formula  space group  theory  E_above_hull [meV per atom]  atomization energy per atom [eV/atom]  electronic density of states at the Fermi level N(EF) [per eV per atom]  band-structure Sommerfeld coefficient γ_band [mJ/(mol K²)]  crystal density [g/cm³]
Cu3Y2Zn4  Fmmm, #69  r²SCAN  80  3.14  0.35  7.47  7.02